DFT results

When BaSb₂ (P2₁/m, #11) is calculated with r2SCAN+rVV10, the Ba 5d partial density of states at the Fermi level per eV per Ba atom is 0.039, the Sb 5s partial density of states at the Fermi level per eV per Sb atom is 0.010 and the Sb 5p partial density of states at the Fermi level per eV per Sb atom is 0.076.
We ran r²SCAN on Mg₂Bi (I4/mmm, #139) and found that its modulus of elasticity in shear is 14.5 GPa, its tensile modulus is 39.2 GPa, its Poisson ratio is 0.35, its volumetric mass density is 5.69 g cm⁻³, its bulk modulus B is 42.8 GPa and its universal anisotropy index (5G_V/G_R + K_V/K_R − 6) is 1.5.